Compound & Symmetry & lab value & Functional & Result \\
\hline
KLiTiF$_{6}$ & P2$_{1}$/c, monoclinic & - & r2SCAN & modulus of rigidity (G) 11 GPa; elastic modulus 26 GPa \\
SmMn2Si2 & I4/mmm & - & r2SCAN & modulus of rigidity (G) 69.3 GPa; elastic modulus 167 GPa; Poisson's coefficient ν 0.20; crystallographic density D$_{x}$ 6.06 g/cc; bulk modulus 93.9 GPa; universal anisotropy index (5G_V/G$_{R}$ + K$_{V}$/K$_{R}$ − 6) 0.04 \\
thorite (ThSiO$_{4}$) & - & density = 6.668 g/cm³ (thorite, X-ray) & r2SCAN & modulus of rigidity (G) 60.8 GPa; elastic modulus 164 GPa; Poisson's coefficient ν 0.35; crystallographic density D$_{x}$ 6.65 g/cc; bulk modulus 173 GPa; universal anisotropy index (5G_V/G$_{R}$ + K$_{V}$/K$_{R}$ − 6) 3.8 \\
4H-BaMnO$_{3}$ & - & BaMnO3 (β, hexagonal, P63/mmc): density = 6.07 g/cm³ (pycnometry) & r2SCAN+U & modulus of rigidity (G) 82.9 GPa; elastic modulus 206 GPa; Poisson's coefficient ν 0.24; crystallographic density D$_{x}$ 6.26 g/cc; bulk modulus 132 GPa; universal anisotropy index (5G_V/G$_{R}$ + K$_{V}$/K$_{R}$ − 6) 0.18 \\
LaP & P6$_{3}$/mmc, hexagonal & - & r2SCAN & modulus of rigidity (G) 44 GPa; elastic modulus 111 GPa \\
RuRh5Pd2 & I4/mmm & - & r2SCAN & modulus of rigidity (G) 130 GPa; elastic modulus 333 GPa; Poisson's coefficient ν 0.28; crystallographic density D$_{x}$ 12.3 g/cc; bulk modulus 255 GPa; universal anisotropy index (5G_V/G$_{R}$ + K$_{V}$/K$_{R}$ − 6) 0.28 \\
NiAu2GeO4 & P2/c & - & r2SCAN+U & modulus of rigidity (G) 59 GPa; elastic modulus 159 GPa \\
SrLa$_{3}$Cu$_{4}$O$_{10}$ & Pm, monoclinic & - & r2SCAN & modulus of rigidity (G) 65.5 GPa; elastic modulus 169 GPa; Poisson's coefficient ν 0.29; crystallographic density D$_{x}$ 6.86 g/cc; bulk modulus 131 GPa; universal anisotropy index (5G_V/G$_{R}$ + K$_{V}$/K$_{R}$ − 6) 0.44 \\
Mg$_{7}$Au$_{2}$ & P$\bar{3}$m1, trigonal & - & r2SCAN & modulus of rigidity (G) 20.3 GPa; elastic modulus 54.4 GPa; Poisson's coefficient ν 0.34; crystallographic density D$_{x}$ 5.24 g/cc; bulk modulus 56.3 GPa; universal anisotropy index (5G_V/G$_{R}$ + K$_{V}$/K$_{R}$ − 6) 2.0 \\
MgAl$_{2}$Se$_{4}$ & I$\bar{4}$, tetragonal & - & r2SCAN+rVV10 & modulus of rigidity (G) 21 GPa; elastic modulus 55 GPa \\
Y$_{3}$VO$_{6}$ & R$\bar{3}$, rhombohedral & - & r2SCAN+U+rVV10 & modulus of rigidity (G) 42 GPa; elastic modulus 115 GPa \\
Ca2Bi2O7 & Imma & - & r2SCAN & modulus of rigidity (G) 69.2 GPa; elastic modulus 174 GPa; Poisson's coefficient ν 0.26; crystallographic density D$_{x}$ 6.52 g/cc; bulk modulus 121 GPa; universal anisotropy index (5G_V/G$_{R}$ + K$_{V}$/K$_{R}$ − 6) 0.06 \\
Ir2SnGe & Pmmn & - & r2SCAN & modulus of rigidity (G) 64.8 GPa; elastic modulus 174 GPa; Poisson's coefficient ν 0.34; crystallographic density D$_{x}$ 13.6 g/cc; bulk modulus 181 GPa; universal anisotropy index (5G_V/G$_{R}$ + K$_{V}$/K$_{R}$ − 6) 1.6 \\
SrZnF$_{4}$ & P2$_{1}$/c, monoclinic & - & r2SCAN & modulus of rigidity (G) 24.6 GPa; elastic modulus 66.6 GPa; Poisson's coefficient ν 0.36; crystallographic density D$_{x}$ 4.58 g/cc; bulk modulus 75.1 GPa; universal anisotropy index (5G_V/G$_{R}$ + K$_{V}$/K$_{R}$ − 6) 1.3 \\
ZrMn$_{5}$Al$_{7}$ & Cm, monoclinic & - & r2SCAN & modulus of rigidity (G) 75.2 GPa; elastic modulus 179 GPa; Poisson's coefficient ν 0.19; crystallographic density D$_{x}$ 4.75 g/cc; bulk modulus 96.2 GPa; universal anisotropy index (5G_V/G$_{R}$ + K$_{V}$/K$_{R}$ − 6) 0.22 \\
SrPt$_{2}$In$_{5}$ & Immm, orthorhombic & - & r2SCAN & modulus of rigidity (G) 32.8 GPa; elastic modulus 85.6 GPa; Poisson's coefficient ν 0.30; crystallographic density D$_{x}$ 9.25 g/cc; bulk modulus 71.3 GPa; universal anisotropy index (5G_V/G$_{R}$ + K$_{V}$/K$_{R}$ − 6) 0.17 \\
ScTiAs & P4/nmm, tetragonal & - & r2SCAN & modulus of rigidity (G) 69 GPa; elastic modulus 171 GPa \\
FeCoNi$_{2}$ & P4/mmm, tetragonal & - & r2SCAN & modulus of rigidity (G) 87.5 GPa; elastic modulus 230 GPa; Poisson's coefficient ν 0.32; crystallographic density D$_{x}$ 8.87 g/cc; bulk modulus 210 GPa; universal anisotropy index (5G_V/G$_{R}$ + K$_{V}$/K$_{R}$ − 6) 4.2 \\
V$_{6}$GeAs & Pm$\bar{3}$, cubic & - & r2SCAN & modulus of rigidity (G) 99 GPa; elastic modulus 256 GPa \\
Zr$_{5}$Rh$_{4}$Cu & P4/mmm, tetragonal & - & r2SCAN & modulus of rigidity (G) 35.4 GPa; elastic modulus 99.2 GPa; Poisson's coefficient ν 0.40; crystallographic density D$_{x}$ 8.80 g/cc; bulk modulus 164 GPa; universal anisotropy index (5G_V/G$_{R}$ + K$_{V}$/K$_{R}$ − 6) 0.66 \\
LaBiZnFeO$_{6}$ & Pc, monoclinic & - & r2SCAN+U & modulus of rigidity (G) 39.5 GPa; elastic modulus 108 GPa; Poisson's coefficient ν 0.36; crystallographic density D$_{x}$ 6.90 g/cc; bulk modulus 130 GPa; universal anisotropy index (5G_V/G$_{R}$ + K$_{V}$/K$_{R}$ − 6) 0.91 \\
ZrTi$_{2}$As & Cmcm, orthorhombic & - & r2SCAN & modulus of rigidity (G) 77.5 GPa; elastic modulus 196 GPa; Poisson's coefficient ν 0.26; crystallographic density D$_{x}$ 6.10 g/cc; bulk modulus 137 GPa; universal anisotropy index (5G_V/G$_{R}$ + K$_{V}$/K$_{R}$ − 6) 0.24 \\
LiHoW$_{2}$O$_{8}$ & P2/c, monoclinic & - & r2SCAN & modulus of rigidity (G) 37.3 GPa; elastic modulus 98.7 GPa; Poisson's coefficient ν 0.32; crystallographic density D$_{x}$ 7.68 g/cc; bulk modulus 82.1 GPa; universal anisotropy index (5G_V/G$_{R}$ + K$_{V}$/K$_{R}$ − 6) 3.0 \\
La6C2NS3 & C2/m & - & r2SCAN & modulus of rigidity (G) 51.5 GPa; elastic modulus 131 GPa; Poisson's coefficient ν 0.27; crystallographic density D$_{x}$ 5.82 g/cc; bulk modulus 94.5 GPa; universal anisotropy index (5G_V/G$_{R}$ + K$_{V}$/K$_{R}$ − 6) 0.39 \\